Simulation summary

According to Meep, on r2SCAN with the gap of HSE06, tetragonal Sr2MgWO6 has an efficiency of a flat lens's zone at 365 nm of 71.2 %.